With r²SCAN, we obtain for Sc2FeRh in P4/mmm, no. 123 a field gradient Vzz (Rh) of 1.39 ×10²¹ V/m² and a field gradient's asymmetry (Rh) of 0.00.

With r²SCAN, we obtain for L12 Pt3In a field gradient Vzz (In) of 0.00 ×10²¹ V/m².

Calculations on MgCo6As4 in P-6m2, no. 187 with r²SCAN yield a field gradient Vzz (Mg) of -0.25 ×10²¹ V/m², a field gradient's asymmetry (Mg) of 0.56, a quadrupole coupling size (Mg) of 1.21 MHz and a highest NQR line (Mg) of 0.344 MHz.

With r²SCAN, we obtain for Ta2Rh3Zn in P-3m1, no. 164 a field gradient Vzz (Zn) of -0.85 ×10²¹ V/m², a field gradient's asymmetry (Zn) of 0.00, a quadrupole coupling size (Zn) of 2.50 MHz and a highest NQR line (Zn) of 0.751 MHz.

With r²SCAN, we obtain for Sc4MgCu in P4/mmm, no. 123 a field gradient Vzz (Mg) of -0.47 ×10²¹ V/m², a field gradient's asymmetry (Mg) of 0.00, a quadrupole coupling size (Mg) of 2.24 MHz, a highest NQR line (Mg) of 0.673 MHz, a field gradient Vzz (Cu) of -0.42 ×10²¹ V/m² and a field gradient's asymmetry (Cu) of 0.00.

With r²SCAN, we obtain for Hf3Ru4Ga in R-3m a field gradient Vzz (Ga) of -0.44 ×10²¹ V/m², a field gradient's asymmetry (Ga) of 0.00, a quadrupole coupling size (Ga) of 1.82 MHz and a highest NQR line (Ga) of 0.912 MHz.

With r²SCAN, we obtain for K2S2O8 in P-1 a field gradient Vzz (K) of 1.00 ×10²¹ V/m², a field gradient's asymmetry (K) of 0.75, a quadrupole coupling size (K) of 1.46 MHz, a highest NQR line (K) of 0.795 MHz, a field gradient Vzz (S) of 7.65 ×10²¹ V/m² and a field gradient's asymmetry (S) of 0.07.

With r²SCAN+rVV10, we obtain for RbYMgTe3 in Cmcm, no. 63 a field gradient Vzz (Mg) of -0.84 ×10²¹ V/m², a field gradient's asymmetry (Mg) of 0.26, a quadrupole coupling size (Mg) of 4.03 MHz and a highest NQR line (Mg) of 1.19 MHz.

Calculations on C14H12N2O in P-1, no. 2 with r²SCAN+rVV10 yield a field gradient Vzz (O) of 13.7 ×10²¹ V/m², a field gradient's asymmetry (O) of 0.23, a quadrupole coupling size (O) of 8.47 MHz and a highest NQR line (O) of 2.51 MHz.

With r²SCAN, we obtain for SrAu6Al in R-3m a field gradient Vzz (Sr) of -5.39 ×10²¹ V/m², a field gradient's asymmetry (Sr) of 0.00, a quadrupole coupling size (Sr) of 39.8 MHz, a highest NQR line (Sr) of 6.63 MHz, a field gradient Vzz (Al) of 5.45 ×10²¹ V/m² and a field gradient's asymmetry (Al) of 0.00.

Calculations on C30H36Cl4Mn2N6 in P-1 with r²SCAN+rVV10 yield a field gradient Vzz (Mn) of -3.55 ×10²¹ V/m², a field gradient's asymmetry (Mn) of 0.83, a quadrupole coupling size (Mn) of 28.4 MHz and a highest NQR line (Mn) of 7.71 MHz.

With r²SCAN, we obtain for Ca3Y2Si3O12 in Ia-3d, no. 230 a field gradient Vzz (Ca) of -3.29 ×10²¹ V/m², a field gradient's asymmetry (Ca) of 0.54, a quadrupole coupling size (Ca) of 3.25 MHz, a highest NQR line (Ca) of 0.675 MHz, a field gradient Vzz (Y) of 4.37 ×10²¹ V/m² and a field gradient's asymmetry (Y) of 0.00.